DFT results

Calculations on Au₂GeBi in R-3m with r2SCAN yield an energy above hull of 78 meV/atom, a cohesive energy of 3.18 eV/atom, a states at Fermi level of 0.41 per eV per atom, an unenhanced Sommerfeld coefficient of 3.84 mJ/(mol K²), a density of 12.69 g/cm³ and a formation energy with spin-orbit coupling of 0.090 eV/atom.
Calculations on TiNb14Al in P4/mmm with r2SCAN yield an energy above hull of 39 meV/atom, a cohesive energy of 6.18 eV/atom, a states at Fermi level of 1.29 per eV per atom, an unenhanced Sommerfeld coefficient of 48.6 mJ/(mol K²) and a density of 8.00 g/cm³.